Ca3CdS4 (space group No. 221)
functional: r2SCAN+rVV10
unit-cell volume (Z = 1): 177.2 Å³

GeSn (space group Fm-3m)
functional: GGA-PBEsol
unit-cell volume: 185.5 Å³
number of formula units Z: 4